When skutterudite Sn3Ir2Se3 (R-3) is calculated with r²SCAN, the vibrational free energy (50 K) is 28 meV/atom, the vibrational free energy (100 K) is 24 meV/atom, the vibrational free energy (200 K) is 5 meV/atom, the vibrational free energy (298 K) is -26 meV/atom, the vibrational free energy (600 K) is -165 meV/atom and the vibrational free energy (1000 K) is -407 meV/atom.
When RbLaSeS (R3m) is calculated with r2SCAN+rVV10, the vibrational free energy (50 K) is 22 meV/atom, the vibrational free energy (100 K) is 17 meV/atom, the vibrational free energy (200 K) is -9 meV/atom, the vibrational free energy (298 K) is -46 meV/atom, the vibrational free energy (600 K) is -202 meV/atom and the vibrational free energy (1000 K) is -470 meV/atom.
When vanadium selenide (VSe4) (C2/c) is calculated with r2SCAN+rVV10, the vibrational free energy (50 K) is 31 meV/atom, the vibrational free energy (100 K) is 26 meV/atom, the vibrational free energy (200 K) is 4 meV/atom, the vibrational free energy (298 K) is -28 meV/atom, the vibrational free energy (600 K) is -168 meV/atom and the vibrational free energy (1000 K) is -414 meV/atom.
When AlB2-type TaB2 is calculated with r²SCAN, the vibrational free energy (50 K) is 85 meV/atom, the vibrational free energy (100 K) is 84 meV/atom, the vibrational free energy (200 K) is 76 meV/atom, the vibrational free energy (298 K) is 62 meV/atom, the vibrational free energy (600 K) is -11 meV/atom and the vibrational free energy (1000 K) is -162 meV/atom.
We ran r²SCAN on SrBi6O4(PO4)4 (P-1) and found that its vibrational free energy (50 K) is 74 meV/atom, its vibrational free energy (100 K) is 72 meV/atom, its vibrational free energy (200 K) is 60 meV/atom, its vibrational free energy (298 K) is 40 meV/atom, its vibrational free energy (600 K) is -53 meV/atom and its vibrational free energy (1000 K) is -231 meV/atom.
We ran r2SCAN+rVV10 on barium magnesium sulfide (BaMgS2) (Pmmn) and found that its vibrational free energy (50 K) is 35 meV/atom, its vibrational free energy (100 K) is 31 meV/atom, its vibrational free energy (200 K) is 13 meV/atom, its vibrational free energy (298 K) is -15 meV/atom, its vibrational free energy (600 K) is -144 meV/atom and its vibrational free energy (1000 K) is -373 meV/atom.
We ran r2SCAN+U on rubidium chromium vanadium oxide (RbCrV2O7) (P2/c) and found that its vibrational free energy (50 K) is 73 meV/atom, its vibrational free energy (100 K) is 72 meV/atom, its vibrational free energy (200 K) is 63 meV/atom, its vibrational free energy (298 K) is 47 meV/atom, its vibrational free energy (600 K) is -37 meV/atom and its vibrational free energy (1000 K) is -202 meV/atom.
We ran r²SCAN on Mo2BC (Cmcm) and found that its vibrational free energy (50 K) is 72 meV/atom, its vibrational free energy (100 K) is 71 meV/atom, its vibrational free energy (200 K) is 63 meV/atom, its vibrational free energy (298 K) is 48 meV/atom, its vibrational free energy (600 K) is -33 meV/atom and its vibrational free energy (1000 K) is -194 meV/atom.
We ran r²SCAN on Pr2Ta2O7Cl2 (C2/m) and found that its vibrational free energy (50 K) is 58 meV/atom, its vibrational free energy (100 K) is 56 meV/atom, its vibrational free energy (200 K) is 45 meV/atom, its vibrational free energy (298 K) is 26 meV/atom, its vibrational free energy (600 K) is -70 meV/atom and its vibrational free energy (1000 K) is -254 meV/atom.
When BiAs3Se6 (P21/m) is calculated with r2SCAN+rVV10, the vibrational free energy (50 K) is 22 meV/atom, the vibrational free energy (100 K) is 15 meV/atom, the vibrational free energy (200 K) is -12 meV/atom, the vibrational free energy (298 K) is -50 meV/atom, the vibrational free energy (600 K) is -211 meV/atom and the vibrational free energy (1000 K) is -485 meV/atom.
When Y4TiSi2O9F6 (Cmcm) is calculated with r²SCAN, the vibrational free energy (50 K) is 71 meV/atom, the vibrational free energy (100 K) is 69 meV/atom, the vibrational free energy (200 K) is 61 meV/atom, the vibrational free energy (298 K) is 46 meV/atom, the vibrational free energy (600 K) is -38 meV/atom and the vibrational free energy (1000 K) is -202 meV/atom.
We ran r2SCAN+rVV10 on calcium tin telluride (Ca4SnTe5) (I4/mmm) and found that its vibrational free energy (50 K) is 20 meV/atom, its vibrational free energy (100 K) is 14 meV/atom, its vibrational free energy (200 K) is -13 meV/atom, its vibrational free energy (298 K) is -52 meV/atom, its vibrational free energy (600 K) is -214 meV/atom and its vibrational free energy (1000 K) is -489 meV/atom.
We ran r²SCAN on Cd2OS (Cm) and found that its vibrational free energy (50 K) is 38 meV/atom, its vibrational free energy (100 K) is 33 meV/atom, its vibrational free energy (200 K) is 13 meV/atom, its vibrational free energy (298 K) is -17 meV/atom, its vibrational free energy (600 K) is -150 meV/atom and its vibrational free energy (1000 K) is -384 meV/atom.
When barium zinc iridium oxide (Ba2ZnIrO6) (Fm-3m) is calculated with r²SCAN, the vibrational free energy (50 K) is 53 meV/atom, the vibrational free energy (100 K) is 51 meV/atom, the vibrational free energy (200 K) is 38 meV/atom, the vibrational free energy (298 K) is 17 meV/atom, the vibrational free energy (600 K) is -87 meV/atom and the vibrational free energy (1000 K) is -281 meV/atom.
We ran r²SCAN on calcium nickel germanide (CaNiGe2) (Cmcm) and found that its vibrational free energy (50 K) is 31 meV/atom, its vibrational free energy (100 K) is 27 meV/atom, its vibrational free energy (200 K) is 9 meV/atom, its vibrational free energy (298 K) is -21 meV/atom, its vibrational free energy (600 K) is -154 meV/atom and its vibrational free energy (1000 K) is -389 meV/atom.
When InCrSbO6 (P42nm) is calculated with r2SCAN+U, the vibrational free energy (50 K) is 71 meV/atom, the vibrational free energy (100 K) is 70 meV/atom, the vibrational free energy (200 K) is 63 meV/atom, the vibrational free energy (298 K) is 49 meV/atom, the vibrational free energy (600 K) is -30 meV/atom and the vibrational free energy (1000 K) is -189 meV/atom.
We ran r2SCAN+U on double perovskite Sm2NiMnO6 and found that its vibrational free energy (50 K) is 64 meV/atom, its vibrational free energy (100 K) is 62 meV/atom, its vibrational free energy (200 K) is 54 meV/atom, its vibrational free energy (298 K) is 37 meV/atom, its vibrational free energy (600 K) is -49 meV/atom and its vibrational free energy (1000 K) is -220 meV/atom.
We ran r2SCAN+rVV10 on C6H4MoN6O8Zn2 (I-42m) and found that its vibrational free energy (50 K) is 144 meV/atom, its vibrational free energy (100 K) is 142 meV/atom, its vibrational free energy (200 K) is 132 meV/atom, its vibrational free energy (298 K) is 118 meV/atom, its vibrational free energy (600 K) is 49 meV/atom and its vibrational free energy (1000 K) is -87 meV/atom.
We ran r2SCAN+rVV10 on C14H10O6U (C2/m) and found that its vibrational free energy (50 K) is 190 meV/atom, its vibrational free energy (100 K) is 188 meV/atom, its vibrational free energy (200 K) is 182 meV/atom, its vibrational free energy (298 K) is 172 meV/atom, its vibrational free energy (600 K) is 120 meV/atom and its vibrational free energy (1000 K) is 12 meV/atom.
When yttrium silver bismuth sulfide (Y4AgBiS8) (R3m) is calculated with r2SCAN+rVV10, the vibrational free energy (50 K) is 33 meV/atom, the vibrational free energy (100 K) is 29 meV/atom, the vibrational free energy (200 K) is 9 meV/atom, the vibrational free energy (298 K) is -21 meV/atom, the vibrational free energy (600 K) is -155 meV/atom and the vibrational free energy (1000 K) is -391 meV/atom.
We ran r2SCAN+rVV10 on TlSbTe2 (R-3m) and found that its vibrational free energy (50 K) is 11 meV/atom, its vibrational free energy (100 K) is 0.0 meV/atom, its vibrational free energy (200 K) is -37 meV/atom, its vibrational free energy (298 K) is -86 meV/atom, its vibrational free energy (600 K) is -283 meV/atom and its vibrational free energy (1000 K) is -604 meV/atom.
We ran r²SCAN on zirconium palladium germanide (ZrPdGe) (Pnma) and found that its vibrational free energy (50 K) is 30 meV/atom, its vibrational free energy (100 K) is 27 meV/atom, its vibrational free energy (200 K) is 9 meV/atom, its vibrational free energy (298 K) is -20 meV/atom, its vibrational free energy (600 K) is -152 meV/atom and its vibrational free energy (1000 K) is -387 meV/atom.
We ran r²SCAN on KNO3 phase IV (Pnma) and found that its vibrational free energy (50 K) is 88 meV/atom, its vibrational free energy (100 K) is 85 meV/atom, its vibrational free energy (200 K) is 68 meV/atom, its vibrational free energy (298 K) is 44 meV/atom, its vibrational free energy (600 K) is -60 meV/atom and its vibrational free energy (1000 K) is -250 meV/atom.
We ran r2SCAN+U on Th2S3-type Ti2O3 and found that its vibrational free energy (50 K) is 74 meV/atom, its vibrational free energy (100 K) is 73 meV/atom, its vibrational free energy (200 K) is 68 meV/atom, its vibrational free energy (298 K) is 57 meV/atom, its vibrational free energy (600 K) is -13 meV/atom and its vibrational free energy (1000 K) is -160 meV/atom.